First-principles data

r²SCAN gives hexagonal HoPtIn (space group P-62m) a r2SCAN plasma frequency of 4.00 eV, a line resistivity at 8 nm linewidth and 300 K (square cross-section, r2SCAN) of 30.0 μΩ-cm, a r2SCAN electron-phonon resistivity at 77 K in the Ziman approximation of 8.94 μΩ-cm, a Drude momentum relaxation time at T = 300 K calculated with r²SCAN of 7.0 fs, a temperature coefficient of the phonon-limited resistivity at 300 K of 0.345 % per K and a ratio of the largest to the smallest principal resistivity calculated with r2SCAN of 2.82.